Simulation summary

| Formula | Symmetry | Theory | Remark | Result |
|---|---|---|---|---|
| NaSbTe2 | R-3m | BLYP | - | unit cell volume (hexagonal axes) 416.5 Å³; number of formula units Z 3 |
| intermetallic Pd2AuTl | P42/mmc, #131 | r2SCAN | - | unit cell volume 279.4 Å³; number of atoms in the cell 16 |
| intermetallic V2Ru3Zn | P4/mmm, #123 | BEEF-vdW | - | unit cell volume 82.65 Å³; number of atoms in the cell 6 |
| intermetallic Au2InBi | P4/mmm, #123 | PBEsol | - | cell volume 95.17 Å³; number of formula units Z 1; volume per atom 23.79 Å³ |
| Ba2HfNbO6 (barium hafnium niobium oxide) | Fm-3m, #225 | r2SCAN | - | unit cell volume 566.8 Å³; number of formula units Z 4; volume per atom 14.17 Å³ |
| Co5Si (cobalt silicide) | P2/m, #10 | r²SCAN+rVV10 | - | unit cell volume 64.43 Å³; number of atoms in the cell 6 |
| BaAuAs (barium gold arsenide) | P63/mmc, #194 | AM05 | - | unit cell volume 160.2 Å³; number of atoms in the cell 6 |
| ordered Zn0.5Hg0.5Se0.5Te0.5 | P3m1, #156 | WC | - | volume of the conventional unit cell (4 atoms) 111.8 Å³ |
| ZnB2GeN4 | I-42m, #121 | PET-OMat-S (machine-learned potential) | - | conventional cell volume 135.9 Å³; number of atoms in the cell 16 |
| Cs2AuSbCl6 | Fm-3m, #225 | r2SCAN | - | volume of the conventional unit cell (Z = 4) 1220 Å³ |
| LuMnP (lutetium manganese phosphide) | Pnma, #62 | r2SCAN | - | unit cell volume (Z = 4) 198.5 Å³ |
| intermetallic Co4PdRu3 | P-6m2, #187 | OFR2 | not the ground state | conventional cell volume (Z = 1) 97.80 Å³ |
| C4H15B11Br6Sn | P-1, #2 | r²SCAN+rVV10 | - | unit cell volume (74 atoms) 989.6 Å³ |
| PbHfSe3 (lead hafnium selenide) | Pnma, #62 | r²SCAN+rVV10 | - | unit cell volume (Z = 4) 534.4 Å³ |
| Ni12GeSb3 | P4/mmm, #123 | r2SCAN | - | unit cell volume 195.0 Å³; number of atoms in the cell 16 |
| chalcopyrite CuGaS2 | I-42d | BEEF-vdW | - | unit cell volume (16 atoms) 313.6 Å³ |
| Ni2Al2O5 (nickel aluminum oxide) | Pmma, #51 | r²SCAN+U | - | volume of the unit cell 337.7 Å³; number of atoms in the cell 36 |
| CrOsO6 (chromium osmium oxide) | P4/mbm, #127 | r2SCAN | - | unit-cell volume 190.2 Å³; number of formula units Z 2 |
| wurtzite boron monoarsenide | P63mc, #186 | r2SCAN | - | volume of the unit cell (4 atoms) 54.78 Å³ |
| WC-type zirconium monosulfide | P-6m2, #187 | GFN1-xTB (tight binding) | - | unit-cell volume (2 atoms) 39.77 Å³ |
| intermetallic Ca2Pt3Cu | R-3m, #166 | r2SCAN | - | unit cell volume (hexagonal axes) 324.4 Å³; number of formula units Z 3; volume per atom 18.02 Å³ |
| Cs4SiTe4 | P-43n, #218 | SCAN | - | unit cell volume (Z = 8) 3518 Å³ |
| ordered Mg0.25Cd0.25Zn0.5S | P3m1, #156 | r2SCAN | - | unit cell volume (8 atoms) 173.9 Å³; volume per atom 21.74 Å³ |
| Ca2MnCr3O9 | P21/m | PBE+U | - | unit cell volume (30 atoms) 322.2 Å³ |